r²SCAN predicts that the (1 0 -4) surface of Tc3Si (technetium silicide) (C2/m, monoclinic) (slab: large) has a nitrogen adsorption energy calculated with the r²SCAN functional of -1.91 eV, an oxygen adsorption energy calculated with the r²SCAN functional of -1.51 eV and a r2SCAN adsorption energy of N relative to that of O of -0.40 eV.